Calculated properties

We ran DFT (r2SCAN) on La2O (P-3m1) and found that its magnetic moment per formula unit is 0.00 μB.

We ran DFT (r2SCAN) on Rb3K(BF4)4 (P-4m2) and found that its magnetic moment per formula unit is 0.00 μB.

When HfZrSb (P4/nmm) is calculated with DFT (r2SCAN), the magnetic moment per formula unit is 0.00 μB.

We ran PBE+U on HfVO4 (Pmn21) (remark: another spin order may be lower) and found that its magnetic moment per formula unit is 1.00 μB.

When CaEuPdPtGe6 (Amm2) is calculated with hybrid DFT (HSE06) (remark: another spin order may be lower), the magnetic moment per formula unit is 6.95 μB.

We ran r2SCAN+U on Sr3Fe2RhO9 (P-3m1) and found that its magnetic moment per formula unit is 0.00 μB.

When Sr(ClO3)2 (Fdd2) is calculated with DFT (r2SCAN), the magnetic moment per formula unit is 0.00 μB.

We ran hybrid DFT (HSE06) on tri-α-PbO2-type ZnTa2O6 and found that its magnetic moment per formula unit is 0.00 μB.

We ran r2SCAN+rVV10 on BaLuAuSe3 (Cmcm) and found that its magnetic moment per formula unit is 0.00 μB.

When Fe2CoIr6 (P-31m) is calculated with TM (remark: another spin order may be lower), the magnetic moment per formula unit is 7.13 μB.

When MgHoSn (I4/mmm) is calculated with WC (remark: other calculations of this phase find no net moment), the magnetic moment per formula unit is 3.67 μB.

We ran OFR2 on SrFeIrSe6 (P312) (remark: another spin order may be lower) and found that its magnetic moment per formula unit is 1.46 μB.

We ran DFT (PBEsol) on YIr3GaSi (C2/m) and found that its magnetic moment per formula unit is 0.00 μB.

When Ca3Pd7Si4 (C2/m) is calculated with DFT (r2SCAN), the magnetic moment per formula unit is 0.00 μB.

We ran DFT (r2SCAN) on Ti4Nb3Sn (Im-3m) and found that its magnetic moment per formula unit is 0.00 μB.

We ran DFT (PBEsol) on FeCoNi2 (Imm2) (remark: another spin order may be lower) and found that its magnetic moment per formula unit is 5.40 μB.

We ran hybrid DFT (HSE06) on Li2ZnSnO4 (P2/m) and found that its magnetic moment per formula unit is 0.00 μB.

We ran DFT (r2SCAN) on Sr3In2UO9 (P21/c) and found that its magnetic moment per formula unit is 0.00 μB.

We ran hybrid DFT (HSE06) on VAl2F4 (I4/mmm) (remark: another spin order may be lower) and found that its magnetic moment per formula unit is 2.33 μB.

When Ti5Re4Al (P4/m) is calculated with DFT (r2SCAN), the magnetic moment per formula unit is 0.00 μB.

When TlCl2 (I41/a) is calculated with r2SCAN+rVV10, the magnetic moment per formula unit is 0.00 μB.

We ran DFT (r2SCAN) on CeYCu2Si2 (P-3m1) and found that its magnetic moment per formula unit is 1.08 μB.

When Rb2GeBr5Cl (I4mm) is calculated with HSE06+D3, the magnetic moment per formula unit is 0.00 μB.

When Ru2W3CN4 (P3m1) is calculated with AM05, the magnetic moment per formula unit is 0.20 μB.